{"formula": "Hf3N4", "sg": "Fd-3m", "xc": "r²SCAN + SOC", "valence spin splitting [meV]": 0.00, "valence spin splitting coefficient α [eV Å]": 0.00, "conduction spin splitting [meV]": 0.00, "conduction spin splitting coefficient α [eV Å]": 0.00}
{"formula": "Lu3Cu4Si4", "sg": "Immm", "xc": "r2SCAN", "mean Bader basin volume (Lu) [Å³]": 14.0, "mean Bader basin volume (Cu) [Å³]": 13.9, "mean Bader basin volume (Si) [Å³]": 19.1}
{"formula": "TlI", "sg": "Cmcm", "case": "(001) surface, ending in half a plane of TlI over TlI, from the bulk band edges", "xc": "r²SCAN+rVV10", "surface electron affinity [eV]": 3.26, "experimental value": "TlI (Cmcm): surface electron affinity = 3 eV (p-type)"}
{"formula": "Mo2AuC", "sg": "P63/mmc", "xc": "PBEsol", "lowest optical phonon at the zone centre (negative if imaginary) [cm⁻¹]": 57.82, "resistivity from phonons at 300 K (in the basal plane) [μΩ cm]": 37.34, "resistivity from phonons at 300 K (along c) [μΩ cm]": 38.69, "electron-phonon coupling constant λ": 0.716, "electrons' mean free path at 300 K [nm]": 3.192}